With r²SCAN+rVV10 with HSE06 band edges, we obtain for Zn on the Te site in ZnTe (zinc telluride) (in the growth that favours it most) a formation energy at the VBM for charge state -4 of 10.98 eV.
Calculations on intermetallic TaFe$_2$(311) [#227] with DFT (r2SCAN) yield a vacuum work function of 4.32 eV.
With DFT (r2SCAN), we obtain for EuMg2Cu9 [P63/mmc] an elastic modulus c$_{11}$ of 162 GPa, an elastic modulus c$_{12}$ of 72.7 GPa, an elastic modulus c$_{13}$ of 69.4 GPa, an elastic modulus c$_{33}$ of 181 GPa and an elastic modulus c$_{44}$ of 42.0 GPa.
With DFT (r2SCAN), we obtain for intermetallic LiMn$_2$Rh$_3$ [#123] a mass density of 8.917 g cm⁻³, a mean NN distance of 2.566 angstrom, an a of 3.002 angstrom, a c-axis length of 8.794 angstrom and an average of the 14 shortest interatomic distances from the Li site of 2.715 angstrom.